DFT results

formula & symmetry & functional & volume per atom [A^3/atom] \\
\hline
CaLaTi2O6 & P2 & r²SCAN+U & 12 \\